First-principles data

1. Pt<sub>3</sub>Fe (I4/mmm, no. 139): DFT (r2SCAN) ε<sub>1</sub> at 633 nm -8.6, absorptive part ε<sub>2</sub> of the complex permittivity for 633 nm light 37
2. Ba2CaAu4Ga3 (P-4m2): DFT (r2SCAN) ε<sub>1</sub> at 633 nm -6.6, absorptive part ε<sub>2</sub> of the complex permittivity for 633 nm light 16
3. TaPbS<sub>2</sub> (P6<sub>3</sub>/mmc, no. 194): DFT (r2SCAN) ε<sub>1</sub> at 633 nm 2.8, absorptive part ε<sub>2</sub> of the complex permittivity for 633 nm light 8.5
4. ScLa<sub>3</sub>Te<sub>4</sub> (Cmmm, no. 65): r²SCAN+rVV10 ε<sub>1</sub> at 633 nm 0.37, absorptive part ε<sub>2</sub> of the complex permittivity for 633 nm light 3.5
5. LiCu6Al6 (Immm): DFT (r2SCAN) ε<sub>1</sub> at 633 nm -12, absorptive part ε<sub>2</sub> of the complex permittivity for 633 nm light 20
6. Sc3Cu2Zn3 (P-62m): DFT (r2SCAN) ε<sub>1</sub> at 633 nm -5.9, absorptive part ε<sub>2</sub> of the complex permittivity for 633 nm light 15
7. NbTi<sub>2</sub>B<sub>6</sub> (P6/mmm, no. 191): DFT (r2SCAN) ε<sub>1</sub> at 633 nm 0.44, absorptive part ε<sub>2</sub> of the complex permittivity for 633 nm light 21
8. AgBaGe<sub>2</sub> (Cmcm, no. 63): DFT (r2SCAN) ε<sub>1</sub> at 633 nm 2.7, absorptive part ε<sub>2</sub> of the complex permittivity for 633 nm light 14